Simulation summary

When Fe7Co4Ni3 (space group No. 123) is calculated with CHGNet 0.3.0 (machine-learned potential), the volume of the unit cell is 159.8 Å³ and the number of atoms in the cell is 14.
When GeSiTe3 (space group P-31m) is calculated with vdW-DF-cx, the unit cell volume (Z = 2) is 280.6 Å³ and the volume per atom is 28.06 Å³.
We ran PET-OMAD-S (machine-learned potential) on MgSc2Ir (space group No. 123) and found that its conventional cell volume (Z = 1) is 78.88 Å³ and its volume per atom is 19.72 Å³.
We ran r²SCAN on LiZnNb3O9 (space group No. 158) and found that its cell volume is 323.4 Å³, its number of atoms in the cell is 28 and its volume per atom is 11.55 Å³.
We ran r²SCAN on Hf6CN5 (space group No. 65) and found that its unit cell volume is 281.7 Å³ and its number of atoms in the cell is 24.
When AlNb2Mo (space group No. 123) is calculated with r²SCAN, the unit cell volume (4 atoms) is 67.26 Å³.
When cubic perovskite potassium manganese fluoride is calculated with r2SCAN+rVV10, the volume of the unit cell (5 atoms) is 72.35 Å³.
We ran r2SCAN+U on CaMnO(SeO3) (space group No. 1) and found that its cell volume V is 873.8 Å³, its number of atoms in the cell is 63 and its volume per atom is 13.87 Å³.
When Ti3InN (space group C2/m) is calculated with r2SCAN+SOC, the unit cell volume (20 atoms) is 300.0 Å³.
When Al2Sc2InGa2N7 (space group Imm2) is calculated with PBEsol, the volume of the conventional unit cell is 284.6 Å³, the number of formula units Z is 2 and the volume per atom is 10.17 Å³.
We ran r2SCAN+rVV10 on Ba2CaI6 (space group No. 225) and found that its unit-cell volume (Z = 4) is 1479 Å³ and its volume per atom is 41.09 Å³.
We ran r2SCAN+rVV10 on RhPtAg (space group No. 10) and found that its unit cell volume is 90.51 Å³ and its number of formula units Z is 2.